When KNa2NiO2 (space group P21/c) is calculated with DFT (r2SCAN), the quadrupole coupling size (Ni) is 66.6 MHz and the highest NQR line (Ni) is 38.2 MHz. When Mg2NiRh (space group P4/mmm) is calculated with DFT (r2SCAN), the quadrupole coupling size (Ni) is 8.90 MHz, the highest NQR line (Ni) is 4.45 MHz, the field gradient Vzz (Rh) is 1.55 ×10²¹ V/m² and the field gradient's asymmetry (Rh) is 0.00. We ran DFT (r2SCAN) on CrFe2Ni (space group I-4m2) and found that its quadrupole coupling size (Ni) is 4.04 MHz and its highest NQR line (Ni) is 2.02 MHz. When Cu3TaTe3S (space group R3m) is calculated with r2SCAN+rVV10, the quadrupole coupling size (S) is 9.06 MHz and the highest NQR line (S) is 4.53 MHz. We ran DFT (r2SCAN) on tetragonal BaNiSn$_{2}$Ge (space group #107) and found that its quadrupole coupling size (Ge) is 28.1 MHz and its highest NQR line (Ge) is 4.68 MHz. When orthorhombic MgRuGa$_{2}$ (space group #63) is calculated with DFT (r2SCAN), the quadrupole coupling size (Ru) is 20.4 MHz, the highest NQR line (Ru) is 5.89 MHz, the field gradient Vzz (Ga) is -8.61 ×10²¹ V/m², the field gradient's asymmetry (Ga) is 0.61, the quadrupole coupling size (Ga) is 35.6 MHz and the highest NQR line (Ga) is 18.9 MHz. When ScPd4Ga (space group C2/m) is calculated with DFT (r2SCAN), the quadrupole coupling size (Ga) is 5.97 MHz and the highest NQR line (Ga) is 3.27 MHz. When hexagonal Hf$_{3}$CoAl$_{3}$Ge$_{2}$ (space group #189) is calculated with DFT (r2SCAN), the quadrupole coupling size (Co) is 6.86 MHz, the highest NQR line (Co) is 1.47 MHz, the field gradient Vzz (Al) is -2.24 ×10²¹ V/m², the field gradient's asymmetry (Al) is 0.25, the quadrupole coupling size (Al) is 7.95 MHz and the highest NQR line (Al) is 2.36 MHz. When tetragonal Y$_{3}$Sc$_{2}$Mg (space group #123) is calculated with DFT (r2SCAN), the quadrupole coupling size (Mg) is 2.38 MHz and the highest NQR line (Mg) is 0.713 MHz. We ran r2SCAN+rVV10 on ThIn₂BaBr₈ (space group Pmmm, #47) and found that its quadrupole coupling size (In) is 46.5 MHz, its highest NQR line (In) is 7.68 MHz, its field gradient Vzz (Th) is -13.4 ×10²¹ V/m², its field gradient's asymmetry (Th) is 0.95, its quadrupole coupling size (Th) is 1007 MHz and its highest NQR line (Th) is 268 MHz. When rhombohedral BaPd$_{2}$Ag (space group #166) is calculated with DFT (r2SCAN), the quadrupole coupling size (Pd) is 192 MHz, the highest NQR line (Pd) is 57.7 MHz, the field gradient Vzz (Ag) is 12.9 ×10²¹ V/m² and the field gradient's asymmetry (Ag) is 0.00. We ran DFT (r2SCAN) on tetragonal Ba$_{2}$Pt$_{4}$In$_{3}$Sb (space group #115) and found that its quadrupole coupling size (Sb) is 147 MHz and its highest NQR line (Sb) is 44.0 MHz.